When NbO₄Sc [I4₁/a, tetragonal] is calculated with PBEsol, the unit cell volume is 257.7 Å³ and the number of formula units Z is 4. We ran EAM (force field) on MoNi₃ [Pm3̄n, cubic] and found that its unit-cell volume is 100.3 Å³, its number of formula units Z is 2 and its volume per atom is 12.54 Å³. When ZrS2 [I4/m] is calculated with PBEsol, the unit cell volume (Z = 8) is 631.4 Å³. When Ga₂HfN₂V₃ [P3m1, trigonal] is calculated with SevenNet-0 (machine-learned potential), the unit cell volume (Z = 1) is 103.0 Å³. When Co₃Fe₃Mn [R3m, rhombohedral] is calculated with MACE-MPA-0 (machine-learned potential), the conventional cell volume (hexagonal axes) is 234.2 Å³, the number of formula units Z is 3 and the volume per atom is 11.15 Å³. When GeSiS4 [I-4] is calculated with PBEsol, the unit cell volume (12 atoms) is 271.1 Å³ and the volume per atom is 22.59 Å³. We ran r²SCAN on CaGa₂Zn [Cmcm, orthorhombic] and found that its unit cell volume is 307.8 Å³, its number of atoms in the cell is 16 and its volume per atom is 19.24 Å³. We ran r²SCAN on Hg₂InLiS₄ [Pmn2₁, orthorhombic] and found that its unit cell volume is 390.2 Å³ and its number of atoms in the cell is 16. We ran PBEsol on ZrAu2Zn [Fm-3m] and found that its cell volume (Z = 4) is 278.1 Å³. We ran PBEsol on Hf2InN [R-3m] and found that its cell volume (hexagonal axes) is 197.2 Å³, its number of formula units Z is 3 and its volume per atom is 16.43 Å³. We ran r²SCAN on AlCuNb [Amm2, orthorhombic] and found that its unit cell volume is 348.5 Å³, its number of formula units Z is 8 and its volume per atom is 14.52 Å³. We ran HSE06 on Ag₂Al [Cmc2₁, orthorhombic] and found that its conventional cell volume is 206.6 Å³ and its number of formula units Z is 4. We ran PET-OMAD-S (machine-learned potential) on Al₂Ga₃P₅ [Imm2, orthorhombic] and found that its volume of the unit cell is 405.1 Å³, its number of atoms in the cell is 20 and its volume per atom is 20.26 Å³. When B20 CoGe [P213] is calculated with HSE06, the volume of the unit cell (Z = 4) is 94.66 Å³ and the volume per atom is 11.83 Å³. When O₅TaV [P4/n, tetragonal] is calculated with r2SCAN+rVV10, the volume of the conventional unit cell is 176.7 Å³, the number of atoms in the cell is 14 and the volume per atom is 12.62 Å³. When HgSeTe₄Zn₄ [Cm, monoclinic] is calculated with r2SCAN+rVV10, the volume of the unit cell is 560.8 Å³, the number of formula units Z is 2 and the volume per atom is 28.04 Å³. We ran AM05 on GeO₈Si₂Sn [Pmmm, orthorhombic] and found that its cell volume is 112.5 Å³ and its number of formula units Z is 1. When Ca₂HfP₃Pt₇ [I4̄m2, tetragonal] is calculated with r²SCAN, the conventional cell volume is 446.9 Å³ and the number of formula units Z is 2. When CsHf6Si6Sb4Te2 [I4/mmm] is calculated with r2SCAN+rVV10, the conventional cell volume is 815.9 Å³, the number of atoms in the cell is 38 and the volume per atom is 21.47 Å³. When AlC₂Mn₂Ti [P6₃/mmc, hexagonal] is calculated with r²SCAN, the cell volume V is 131.3 Å³, the number of formula units Z is 2 and the volume per atom is 10.94 Å³. We ran MS-B86bl on MgZrPdCd [F-43m] and found that its unit cell volume (16 atoms) is 302.5 Å³. When CSi₆Sn [P4̄2m, tetragonal] is calculated with rSCAN, the unit cell volume is 149.5 Å³, the number of formula units Z is 1 and the volume per atom is 18.69 Å³. When SiTh [I4₁/amd, tetragonal] is calculated with r2SCAN+rVV10, the volume of the unit cell (Z = 8) is 388.8 Å³. When Cs₄Nb₇O₄₂Ti₄TlZr₇ [P1, triclinic] is calculated with r2SCANh, the cell volume (65 atoms) is 1112 Å³.